First-principles data

Formula  Symmetry  Case  Theory  Result
Sr4SbP2  I-42d  neutral Sb-on-P antisite, 28-atom cell  r²SCAN+D3(BJ)-ATM  D(E) averaged from about 0.4 eV below to about 0.4 eV above E_F 0.711 states/eV per atom
TcNa4O5  I4, no. 79  neutral Na vacancy defect, 30-atom cell  AM05  D(E) averaged from about 0.4 eV below to about 0.4 eV above E_F 0.444 states/eV per atom
Al9NiRu2Ta4  P4mm, no. 99  -1.5% biaxial strain in the (001) plane  r²SCAN+SOC  D(E) averaged from about 0.4 eV below to about 0.4 eV above E_F 0.618 states/eV per atom; energy difference ΔE with respect to the unstrained lattice 4.055 meV per atom; direction-averaged in-plane stress σ_ip (positive for tension) -2.946 GPa
Hg2Ca  P6/mmm, no. 191  neutral antisite Hg on the Ca sublattice, 36-atom cell  HSE03  D(E) averaged from about 0.4 eV below to about 0.4 eV above E_F 0.421 states/eV per atom